Simulation summary

[DFT (PBEsol)] ordered YTlTe₀.₅S₁.₅ (space group Cm): mean electronic relative permittivity = 8.820, mean linear thermal expansion coefficient at 300 K = 19.34 10⁻⁶/K, mean Grüneisen parameter at 300 K = 1.734, heat capacity at constant pressure at 300 K = 98.28 J/(mol K), entropy at 298.15 K = 168.64 J/(mol K), long-wavelength refractive index (mean over directions) = 2.970
[DFT (PBEsol)] ordered Ba₀.₂₅Ca₀.₇₅Se (space group Pm3̄m): mean electronic relative permittivity = 5.805, mean linear thermal expansion coefficient at 300 K = 15.61 10⁻⁶/K, mean Grüneisen parameter at 300 K = 1.584, heat capacity at constant pressure at 300 K = 49.30 J/(mol K), entropy at 298.15 K = 78.96 J/(mol K), long-wavelength refractive index (mean over directions) = 2.409
[DFT (PBEsol)] Mg4AsPN6 (space group Cm): mean electronic relative permittivity = 4.509, mean linear thermal expansion coefficient at 300 K = 4.401 10⁻⁶/K, mean Grüneisen parameter at 300 K = 0.776, heat capacity at constant pressure at 300 K = 201.5 J/(mol K), entropy at 298.15 K = 162.8 J/(mol K), long-wavelength refractive index (mean over directions) = 2.123
[DFT (PBEsol)] SiCO4 (space group C2221): mean electronic relative permittivity = 2.780, mean linear thermal expansion coefficient at 300 K = 8.827 10⁻⁶/K, mean Grüneisen parameter at 300 K = 0.645, heat capacity at constant pressure at 300 K = 80.22 J/(mol K), entropy at 298.15 K = 68.64 J/(mol K), long-wavelength refractive index (mean over directions) = 1.667
[DFT (PBEsol)] Al3As2N (space group Cmc21): mean electronic relative permittivity = 9.342, mean linear thermal expansion coefficient at 300 K = 3.632 10⁻⁶/K, mean Grüneisen parameter at 300 K = 0.578, heat capacity at constant pressure at 300 K = 122.04 J/(mol K), entropy at 298.15 K = 133.92 J/(mol K), long-wavelength refractive index (mean over directions) = 3.057
[DFT (PBEsol)] B4AsP3 (space group Cm): mean electronic relative permittivity = 9.433, mean linear thermal expansion coefficient at 300 K = 2.897 10⁻⁶/K, mean Grüneisen parameter at 300 K = 0.667, heat capacity at constant pressure at 300 K = 122.96 J/(mol K), entropy at 298.15 K = 92.48 J/(mol K), long-wavelength refractive index (mean over directions) = 3.071
[DFT (PBEsol)] ordered Mg₀.₅Zn₀.₅GeO₃ (space group R3): mean electronic relative permittivity = 4.001, mean linear thermal expansion coefficient at 300 K = 7.943 10⁻⁶/K, mean Grüneisen parameter at 300 K = 1.363, heat capacity at constant pressure at 300 K = 92.50 J/(mol K), entropy at 298.15 K = 80.10 J/(mol K), long-wavelength refractive index (mean over directions) = 2.000
[DFT (PBEsol)] MgCdSi2P4 (space group I-4): mean electronic relative permittivity = 9.914, mean linear thermal expansion coefficient at 300 K = 3.264 10⁻⁶/K, mean Grüneisen parameter at 300 K = 0.463, heat capacity at constant pressure at 300 K = 168.80 J/(mol K), entropy at 298.15 K = 199.28 J/(mol K), long-wavelength refractive index (mean over directions) = 3.149